DFT-r2SCAN run on Sr2Cu3AuSb4 [P-4m2] finished: mean atoms-in-molecules (AIM) charge on Sr = 1.44 e, mean atoms-in-molecules (AIM) charge on Cu = -0.12 e, mean atoms-in-molecules (AIM) charge on Au = -0.74 e, mean atoms-in-molecules (AIM) charge on Sb = -0.45 e
DFT-HSE06 run on Ta2Si4O13 [P321, no. 150] finished: calculated VBM–CBM gap = 6.2 eV
r2SCAN+rVV10 with HSE06 band edges run on F-43m ZnS(110) on top of Fm-3m Na2O(110), fit 2 finished: valence band offset of ZnS with respect to Na2O = 0.397 eV, conduction band offset of ZnS with respect to Na2O = 0.209 eV
DFT-r2SCAN run on monoclinic HfO2 [P21/c], In on Hf's site next to In on Hf's site finished: E(d = 4.54 Å) − E(nearest pair) for q = -2 (lowest found) = -0.03 eV
PBE0 run on α-Rh2O3, structure relaxed at the r²SCAN level finished: calculated lowest direct bandgap = 3.48 eV [observed: Rh2O3 (III, Pbca): band gap 1.2 eV]
r2SCAN + spin-orbit coupling run on HfZrS6 [Pm], holes finished: Seebeck coefficient at 600 K and a carrier concentration of 1e+18 cm⁻³ = 714 μV K⁻¹, Seebeck coefficient at 600 K and a carrier concentration of 1e+19 cm⁻³ = 516 μV K⁻¹, Seebeck coefficient at 600 K and a carrier concentration of 1e+20 cm⁻³ = 321 μV K⁻¹, Seebeck coefficient at 600 K and a carrier concentration of 1e+21 cm⁻³ = 147 μV K⁻¹
DFT-HSE06 run on La2Pt3Zn2 [P2_1/m, no. 11], gallium at the zinc position, 1/8 substitution finished: substitutional energy = -0.4 eV
r2SCAN+U run on Fe11Ti5O24 [P1, no. 1] finished: density = 4.93 g/cc, E_compound − E_competing phases = 18 meV per atom
r2SCAN+U run on α-VO(TeO3), neutral vacant oxygen site, in the oxygen-rich limit, 4e position at fractional coordinates 0.24, 0.55, 0.51 finished: ΔM_tot = 2 μB
DFT-r2SCAN run on Ta3Rh2Ir [P4/mmm, no. 123] finished: ħω_p = 7.20 eV, root mean square (RMS) electron velocity on the Fermi surface = 6.62 ×10⁵ m/s, figure of merit ρ_0λ = 6.58 ×10⁻¹⁶ Ω m², minimum plasma frequency = 6.95 eV, maximum plasma frequency = 7.31 eV, product of bulk resistivity and mean free path (ρ_0λ) along the optimal axis = 6.22 ×10⁻¹⁶ Ω m²
r2SCAN + spin-orbit coupling run on NaReF8 [P4/nmm, no. 129] finished: spin-splitting energy ΔE (VB) = 0.00 meV, spin-splitting coefficient α_VB = 0.00 eV Å, spin splitting of the conduction band = 0.00 meV, spin-splitting strength α in the conduction band = 0.00 eV Å
DFT-r2SCAN run on Mg2Ni2Ga [C2/c, no. 15] finished: rigidity modulus = 41.4 GPa, Young's modulus = 108 GPa, Poisson's ratio ν = 0.30, density = 5.19 g/cc, bulk modulus of elasticity = 87.4 GPa, universal elastic anisotropy index = 0.41
r2SCAN + spin-orbit coupling run on FePd3Pt12 [P4/mmm, no. 123] finished: magnetic anisotropy constant K = -0.76 MJ/m³, magnetocrystalline anisotropy (MCA) = -1.1 meV per magnetic atom, μ₀M_spin = 0.37 T
DFT-r2SCAN run on Ra3(AsO4)2 [R-3m, no. 166] finished: energy above the ground-state hull = 0.0 meV per atom, cohesion energy = 4.98 eV per atom, density = 7.22 g/cc, formation energy E_f calculated with spin–orbit coupling (SOC) = -2.452 eV per atom
r2SCAN+rVV10 run on Fm-3m MgSe(100) grown on R-3m NaRhO2(10-14) finished: ideal work of separation = 0.93 J/m^2, closest atomic contact across the interface = 2.03 Å, interface dipole barrier = 0.36 eV
PET-OMat-S (machine-learned potential) run on AgInSiSe4 [I-4, no. 82] finished: G_Hill = 16.26 GPa, VRH Young's modulus = 40.61 GPa, c11 = 41.96 GPa, c12 = 19.41 GPa, c13 = 20.28 GPa, c33 = 38.72 GPa